Simulation summary

r²SCAN+rVV10 predicts that Mn5AgAs2 in Amm2 has a conventional cell volume of 260.2 Å³ and a number of formula units Z of 2.
r2SCAN gives Tl2MoSe4 in P31m a unit cell volume of 632.3 Å³ and a number of atoms in the cell of 21.
r2SCAN predicts that Sr2HfNbSe6 in P4/mmm has a unit cell volume (Z = 1) of 270.4 Å³ and a volume per atom of 27.04 Å³.
PBE predicts that 2H-AlP has a volume of the conventional unit cell of 83.50 Å³, a number of formula units Z of 2 and a volume per atom of 20.87 Å³.
HISS predicts that Ag5Sn in P2/m has a cell volume of 111.1 Å³, a number of atoms in the cell of 6 and a volume per atom of 18.52 Å³.
HISS predicts that TaNb2Sb3 in I41md has a cell volume of 494.6 Å³ and a number of atoms in the cell of 24.
PBEsol gives K2ZnGeO4 in I-4 a unit-cell volume of 241.3 Å³, a number of atoms in the cell of 16 and a volume per atom of 15.08 Å³.
SevenNet-0 (machine-learned potential) gives CoIn2 in I4/mmm a cell volume V (6 atoms) of 112.8 Å³.
MS2 predicts that Zr2RuPd in Fm-3m has a volume of the unit cell (16 atoms) of 283.6 Å³ and a volume per atom of 17.73 Å³.
r²SCAN+rVV10 predicts that Na2AgCaBr5 in Cmc21 has a conventional cell volume (Z = 4) of 1046 Å³.
HSE06+D3 predicts that La4H3FCl8 in Imm2 has a cell volume V of 754.0 Å³ and a number of formula units Z of 2.
r2SCAN gives Ni2BeAl in Fm-3m a volume of the unit cell (16 atoms) of 165.6 Å³.
r2SCAN predicts that HfZrTi2O8 in Pm has a unit-cell volume of 137.2 Å³, a number of formula units Z of 1 and a volume per atom of 11.44 Å³.
r2SCAN predicts that ZrTiO4 in C2/m has a unit-cell volume of 319.7 Å³ and a number of atoms in the cell of 24.
r2SCAN gives phenacite-type Li2MoO4 a unit cell volume (hexagonal axes, Z = 18) of 1697 Å³ and a volume per atom of 13.47 Å³.
r2SCAN gives Ag2HgSiOTe3 in Cm a conventional cell volume (16 atoms) of 454.2 Å³.